Computed values

r2SCAN predicts that orthorhombic HfGeSi (Cmcm) has a unit cell volume of 204.1 Å³, a number of formula units Z of 4 and a volume per atom of 17.01 Å³. r2SCANh predicts that monoclinic RbTlSe3 (P2_1/c) has a unit cell volume (Z = 4) of 732.6 Å³. PET-OMat-S (machine-learned potential) predicts that monoclinic CrTa4NbSi6 (P2/m) has a conventional cell volume of 199.0 Å³ and a number of atoms in the cell of 12. r2SCAN gives orthorhombic Al4CO4 (Cmc2_1) a unit cell volume (Z = 4) of 445.7 Å³. PET-OMAD-S (machine-learned potential) predicts that herzenbergite (SnS) has a cell volume V (8 atoms) of 185.6 Å³ and a volume per atom of 23.20 Å³. PBEsol gives layered hexagonal ScN a volume of the unit cell (4 atoms) of 52.56 Å³. optB88-vdW gives orthorhombic SiGe (Imm2) a conventional cell volume of 269.5 Å³, a number of atoms in the cell of 12 and a volume per atom of 22.45 Å³. SevenNet-0 (machine-learned potential) gives rhombohedral CuScSi2O6 (R32) a unit cell volume (hexagonal axes, 30 atoms) of 266.3 Å³. r2SCAN predicts that tetragonal LaPdAsO (P4/nmm) has a cell volume V (8 atoms) of 150.5 Å³. r2SCAN gives tetragonal ZnGaAlGeN4 (I-4) a unit cell volume of 177.4 Å³ and a number of atoms in the cell of 16. PBE gives tetragonal Y2CuO4 (I4/mmm) a unit cell volume (14 atoms) of 176.0 Å³ and a volume per atom of 12.57 Å³. optB88-vdW predicts that fluorite HfO2 has a unit cell volume (12 atoms) of 128.9 Å³ and a volume per atom of 10.74 Å³.